Calculated properties

When Mn3 Os1 Ta2 in R-3m is calculated with r²SCAN, the field gradient Vzz (Ta) is 2.58 ×10²¹ V/m², the field gradient's asymmetry (Ta) is 0.00, the quadrupole coupling size (Ta) is 198 MHz, the highest NQR line (Ta) is 42.4 MHz, the field gradient Vzz (Mn) is -2.38 ×10²¹ V/m² and the field gradient's asymmetry (Mn) is 0.31.

When GaTiI4 in C2/m is calculated with r²SCAN+U+rVV10, the field gradient Vzz (Ga) is 0.91 ×10²¹ V/m², the field gradient's asymmetry (Ga) is 0.84, the quadrupole coupling size (Ga) is 3.75 MHz, the highest NQR line (Ga) is 2.08 MHz, the field gradient Vzz (Ti) is 4.36 ×10²¹ V/m² and the field gradient's asymmetry (Ti) is 0.09.

When As3 Ca1 Ni4 in P4/mmm is calculated with r²SCAN, the field gradient Vzz (Ca) is -0.49 ×10²¹ V/m², the field gradient's asymmetry (Ca) is 0.00, the quadrupole coupling size (Ca) is 0.484 MHz, the highest NQR line (Ca) is 0.104 MHz, the field gradient Vzz (Ni) is -2.18 ×10²¹ V/m² and the field gradient's asymmetry (Ni) is 0.39.

We ran r²SCAN+U on Cr1 La1 Mg1 O6 Sn1 in Pc and found that its field gradient Vzz (Sn) is 2.69 ×10²¹ V/m² and its field gradient's asymmetry (Sn) is 0.42.

We ran r²SCAN on Co6 Si6 Ti1 in P6/mmm and found that its field gradient Vzz (Ti) is -4.33 ×10²¹ V/m², its field gradient's asymmetry (Ti) is 0.00, its quadrupole coupling size (Ti) is 25.8 MHz, its highest NQR line (Ti) is 5.54 MHz, its field gradient Vzz (Co) is -2.87 ×10²¹ V/m² and its field gradient's asymmetry (Co) is 0.81.

When HfZrGe4 in Amm2 is calculated with r²SCAN, the field gradient Vzz (Hf) is -2.97 ×10²¹ V/m², the field gradient's asymmetry (Hf) is 0.04, the quadrupole coupling size (Hf) is 242 MHz, the highest NQR line (Hf) is 51.9 MHz, the field gradient Vzz (Zr) is -1.78 ×10²¹ V/m² and the field gradient's asymmetry (Zr) is 0.65.

When ScHfIrGa in P4mm is calculated with r²SCAN, the field gradient Vzz (Ga) is 1.43 ×10²¹ V/m², the field gradient's asymmetry (Ga) is 0.00, the quadrupole coupling size (Ga) is 5.93 MHz and the highest NQR line (Ga) is 2.97 MHz.

We ran r²SCAN on As4 La2 Rh3 Zn1 in P-4m2 and found that its field gradient Vzz (La) is -2.09 ×10²¹ V/m², its field gradient's asymmetry (La) is 0.11, its quadrupole coupling size (La) is 10.4 MHz, its highest NQR line (La) is 2.23 MHz, its field gradient Vzz (Zn) is -0.88 ×10²¹ V/m² and its field gradient's asymmetry (Zn) is 0.00.